Simulation summary

formula; space group; system; method; electron barrier height Φe from cubic SiC calculated with HSE06 [eV]; valence-band discontinuity ΔEv seen by holes from cubic SiC (HSE06 hybrid functional) [eV]; min(CBO, VBO) vs. cubic SiC (HSE06, most stable face) [eV]
M'-YTaO4; P2/c; (010) surface, against: SiC; band alignment (HSE06, as a correction to r2SCAN); 1.35; 2.11; 1.35